DFT results

CaMgCu intermetallic in P21/c, no. 14, (010)-oriented surface, 8.5-Å-thick slab by LDA (remark: doubtful: it includes the strain energy of another functional's geometry) -> surface energy γ 0.8 J m⁻²
NbAs in I41md, (001) surface by r2SCAN+rVV10 -> surface energy γ 2.4 J m⁻²
ErNi3Al9 in R32, (01-18) surface, no spin by r²SCAN -> surface energy γ 1.8 J m⁻²
BaScAuTe3 (barium scandium gold telluride) in P21/m, no. 11, (001)-oriented surface, 9.6-Å-thick slab by HSE06 -> surface energy γ 0.3 J m⁻²